Calculated properties

At the r²SCAN with HSE06 band edges level, a N-on-O substitution in calcium metavanadate (space group C2/m) (on the 4i (0.25, 0, 0.4) site) (remark: further charges may be stable) shows a zero phonon line (hole capture at charge -1) of 2.28 eV, a relaxation energy (hole capture at charge -1) of 0.85 eV, a mean phonon energy (hole capture at charge -1) of 65 meV, a lower bound on the Huang Rhys factor (hole capture at charge -1) of 13.2, a classical barrier to nonradiative capture (hole capture at charge -1) of 0.60 eV and an emission peak if radiative (hole capture at charge -1) of 1.43 eV.

At the DFT (r2SCAN) level, Mn12Tm(101) surface (space group I-4m2) (outermost layer half a plane of Mn, subsurface Mn and 2 Mn and, on the other side, outermost layer half a plane of Mn, subsurface TmMn2) shows a mean surface energy of 1.74 J/m² and a mean tensile surface stress averaged over directions of 0.6 N/m.

At the DFT (r2SCAN) level, Al5Ni2La(103) surface (space group Immm) (outermost layer Ni, subsurface LaAl5) shows a surface energy of 1.44 J/m².

According to DFT (r2SCAN), Fr3AlF6 (space group Fm-3m) has a formation energy of -3.35 eV per atom.

According to hybrid DFT (HSE06), palladium(II) oxide chloride (space group I41/amd) has an electronic permittivity of 4.71, a refractive index of 2.17, a birefringence of 0.067, a reflectance below the gap of 0.136 and an electronic polarisability of 13.2 Å³ per formula unit.

At the hybrid DFT (HSE06) level, Y2RhPd (space group I4/mmm) shows a density of states within about 0.4 eV of the Fermi level of 0.442 states/eV per atom.

At the DFT (r2SCAN) level, NbCu2NdBa2O8 (space group P4/mmm) shows an elastic constant (C11) of 319 GPa, an elastic constant (C12) of 114 GPa, an elastic constant (C13) of 73.5 GPa, an elastic constant (C33) of 167 GPa, an elastic constant (C44) of 61.9 GPa and an elastic constant (C66) of 103 GPa.

According to DFT (PBEsol), Ba3P2O2Te6 (space group P-3m1) has a formation energy of -1.19 eV per atom.